DFT results

With r2SCAN+U (on a learned potential's structures, which DFT didn't relax again where its forces were small, with any size correction from that potential's own relaxations), we obtain for FeTeO₃ in Pnma, orthorhombic (ion: Cu, by: interstitial, directions: 1) a copper interstitial migration energy along the most favorable pathway of 0.45 eV.
With DFT (r2SCAN), we obtain for ZrCo₄Ag in F4̄3m, cubic an ωp of 3.90 eV, a root-mean-square Fermi velocity of 2.72 ×10⁵ m/s, an electrical resistivity times electron MFP of 10.4 ×10⁻¹⁶ Ω m² and a spin polarization of the current of 36 %.
Calculations on W₂AlGe₃ in P4mm, tetragonal with DFT (r2SCAN) yield an optical absorption per unit volume of a small spherical particle in water between 400 and 700 nm of 6.6 μm²/μm³ and an optical absorption per unit volume of a small spherical particle in water between 700 and 1350 nm of 3.8 μm²/μm³.
Calculations on a neutral missing fluorine atom in MgCrF₆ in P312, trigonal (24-atom cell) with DFT (r2SCAN) yield a mean radial shift ⟨Δr⟩ of the defect's first neighbours (negative if inward) of 0.231 angstrom and a maximum atomic displacement in the host lattice of 0.326 angstrom.
Calculations on the NiTa/a-HfO₂ interface with r2SCAN with HSE06 band edges (remark: a learned potential made the glass; doubtful) yield a p-type Schottky barrier of 4.001 eV.
Calculations on RhBiSe in P2₁3, cubic (at 6 GPa) with revTPSS yield a volume per atom of 19.9 Å3/atom.
With r2SCAN+rVV10, we obtain for amorphous Mg39Al37Hf24 oxide (remark: a learned potential made the glass; this method failed its lab check; its conductivities tend to be low) a vibrational thermal conductivity at 100 K in the Allen–Feldman model of 0.425 W/(m K), a vibrational thermal conductivity at 150 K in the Allen–Feldman model of 0.656 W/(m K), a vibrational thermal conductivity at 200 K in the Allen–Feldman model of 0.832 W/(m K), a vibrational thermal conductivity at 250 K in the Allen–Feldman model of 0.959 W/(m K), a vibrational thermal conductivity at 400 K in the Allen–Feldman model of 1.17 W/(m K) and a vibrational thermal conductivity at 500 K in the Allen–Feldman model of 1.23 W/(m K).
Calculations on Cs2MgCl4 in I4/mmm (on the lattice of Cs2CdCl4) with hybrid DFT (HSE06) yield an average nearest-neighbor distance of 2.832 angstrom and an avg. NN distance at the Mg site (6 neighbors) of 2.594 angstrom.
With r2SCAN+rVV10 shifted to the HSE06 gap, we obtain for Rb₃LaY₂S₆ in C2/m, monoclinic a RI (λ = 589 nm, ⊥ ab plane) of 2.15, a b-axis refractive index at 589 nm of 2.26 and a refractive index na at 589 nm of 2.26.
Calculations on K on Ba's site in BaTi4O9 in Pmmn with r2SCAN with HSE06 band edges yield a number of unpaired electrons (q = +2) of 1, a number of unpaired electrons (q = +1) of 0.00 and a number of unpaired electrons (q = -1) of 0.00.
With DFT (r2SCAN), we obtain for LiTaO₂ in P6₃/mmc, hexagonal a volume per atom of 9.5 Å3/atom.
Calculations on AmO2F2 in R-3m with r2SCAN+rVV10 yield a magnitude of ms(Am) with SOC of 2.43 μB and a magnitude of ms(O) with SOC of 0.16 μB.